Simulation summary

| compound | symmetry | theory | result |
|---|---|---|---|
| Pb2Bi2Se5 | P-3m1 | r²SCAN with spin–orbit coupling | SOC-induced valence-band spin splitting 0.00 meV; valence-band spin-splitting coefficient α 0.00 eV Å; SOC-induced conduction-band spin splitting 0.00 meV; conduction-band spin-splitting constant α 0.00 eV Å |
| K$_{2}$La(NO$_{3}$)$_{5}$·2H$_{2}$O | Fdd2, No. 43 | r²SCAN with spin–orbit coupling | SOC-induced valence-band spin splitting 0.00 meV; SOC-induced conduction-band spin splitting 1 meV |
| ScTlP$_{2}$S$_{6}$ | Fdd2, No. 43 | r²SCAN with spin–orbit coupling | SOC-induced valence-band spin splitting 10 meV; SOC-induced conduction-band spin splitting 5 meV |
| IrCoTi$_{2}$As$_{2}$ | Pm, No. 6 | r²SCAN with spin–orbit coupling | SOC-induced valence-band spin splitting 0.00 meV; SOC-induced conduction-band spin splitting 15 meV; conduction-band spin-splitting constant α 0.12 eV Å |
| ZnTl$_{2}$SiSe$_{4}$ | I$\bar{4}$2m, No. 121 | r²SCAN with spin–orbit coupling | SOC-induced valence-band spin splitting 0.00 meV; SOC-induced conduction-band spin splitting 0.00 meV; conduction-band spin-splitting constant α 0.07 eV Å |
| MgCaP$_{2}$O$_{7}$ | P$\bar{1}$, No. 2 | r²SCAN with spin–orbit coupling | SOC-induced valence-band spin splitting 0.00 meV; valence-band spin-splitting coefficient α 0.00 eV Å; SOC-induced conduction-band spin splitting 0.00 meV; conduction-band spin-splitting constant α 0.00 eV Å |
| Pb$_{7}$Sr$_{2}$O$_{16}$ | R$\bar{3}$, No. 148 | r²SCAN with spin–orbit coupling | SOC-induced valence-band spin splitting 0.00 meV; valence-band spin-splitting coefficient α 0.00 eV Å; SOC-induced conduction-band spin splitting 0.00 meV; conduction-band spin-splitting constant α 0.00 eV Å |
| SiCCl$_{3}$F$_{3}$ | C2/m, No. 12 | r²SCAN with spin–orbit coupling | SOC-induced valence-band spin splitting 0.00 meV; valence-band spin-splitting coefficient α 0.00 eV Å; SOC-induced conduction-band spin splitting 0.00 meV; conduction-band spin-splitting constant α 0.00 eV Å |
| skinnerite (Cu$_{3}$SbS$_{3}$) | - | r²SCAN with spin–orbit coupling | SOC-induced valence-band spin splitting 0.00 meV; valence-band spin-splitting coefficient α 0.00 eV Å; SOC-induced conduction-band spin splitting 0.00 meV; conduction-band spin-splitting constant α 0.00 eV Å |
| C$_{6}$H$_{12}$O$_{6}$ | P$\bar{1}$, No. 2 | r²SCAN with spin–orbit coupling | SOC-induced valence-band spin splitting 0.00 meV; valence-band spin-splitting coefficient α 0.00 eV Å; SOC-induced conduction-band spin splitting 0.00 meV; conduction-band spin-splitting constant α 0.00 eV Å |
| AgLaBaS$_{3}$ | Pnma, No. 62 | r²SCAN with spin–orbit coupling | SOC-induced valence-band spin splitting 0.00 meV; valence-band spin-splitting coefficient α 0.00 eV Å; SOC-induced conduction-band spin splitting 0.00 meV; conduction-band spin-splitting constant α 0.00 eV Å |
| Cs2Pt3Po4 | Fmmm | r²SCAN with spin–orbit coupling | SOC-induced valence-band spin splitting 0.00 meV; valence-band spin-splitting coefficient α 0.00 eV Å; SOC-induced conduction-band spin splitting 0.00 meV; conduction-band spin-splitting constant α 0.00 eV Å |